Compound & Space group & Functional & Result \\
\hline
Pd$_{3}$Au$_{2}$CuSn$_{2}$ & Pmm2 & DFT-r2SCAN & cell volume V (8 atoms) 133.0 Å³ \\
LiH$_{2}$N & P4$_{2}$/ncm & MACE-MPA-0+D3(BJ) (machine-learned potential) & cell volume V 117.9 Å³; number of atoms in the cell 16; volume per atom 7.371 Å³ \\